DFT results

[DFT (r2SCAN)] cobalt palladium selenide CoPd₂Se₄ (Imma, No. 74): permittivity at 633 nm (ε1) = 2.9, permittivity at 633 nm (ε2) = 19
[r2SCAN with HSE06 band edges] LiNbO3-type magnesium titanate, Nb atom occupying a Ti lattice site: unpaired electrons (charge +1) = 0.00, unpaired electrons (charge 0) = 1
[DFT (r2SCAN)] Y-Mn-Fe compound YMnFe₄ (F4̄3m, No. 216): nearest neighbours (Fe–Fe) = 2.51 Å, nearest neighbours (Mn–Fe) = 2.94 Å, nearest neighbours (Y–Fe) = 2.95 Å
[DFT (r2SCAN)] silver sulfate (Ag₂SO₄) (I4̄2m, No. 121): elastic constant (C11) = 114 GPa, elastic constant (C12) = 73.1 GPa, elastic constant (C13) = 35.9 GPa, elastic constant (C33) = 35.2 GPa, elastic constant (C44) = 6.4 GPa, elastic constant (C66) = 11.3 GPa
[DFT (r2SCAN)] perovskite calcium zirconium sulfide: bulk modulus = 75 GPa
[r2SCAN+rVV10] C₁₆H₁₄MnN₈ (P2₁/c, No. 14): bulk modulus = 10 GPa
[DFT (r2SCAN)] YNi5Sn2 (Immm): resistivity times mean free path along worst axis = 14.4 ×10⁻¹⁶ Ω m²
[DFT (r2SCAN)] antiferroelectric potassium cyanide: bulk modulus = 18 GPa; vs lab value: KCN (NaCl type, Fm-3m): bulk modulus 14.3 GPa
[DFT (r2SCAN)] Bi2Mg4O9 (P-3c1), neutral O vacancy, site 12g at 0.03 0.37 0.92, O-rich: unrelaxed formation energy = 3.30 eV, change of net moment = 0.0 μB
[DFT (r2SCAN)] ScIn2AlO6 (R3): bulk over shear modulus = 2.07, longitudinal sound speed = 7.28 km/s, transverse sound speed = 3.94 km/s, mean sound speed = 4.40 km/s, Debye temperature = 585 K, minimum lattice thermal conductivity = 1.7 W/(m K)
[DFT (r2SCAN)] gold antimonide Au₃Sb₂ (R3̄m, No. 166), 121Sb nuclear gamma resonance (NGR) spectrum: isomer shift against InSb (Sb) = -2.11 mm/s, quadrupole coupling (Sb) = 0.88 mm/s, field gradient Vzz (Sb) = -2.00 ×10²¹ V/m², field gradient's asymmetry (Sb) = 0.00
[r2SCAN+rVV10] gallium niobate (GaNbO₄) (I4̄, No. 82): nearest neighbours (Ga–O) = 1.82 Å, nearest neighbours (Nb–O) = 1.84 Å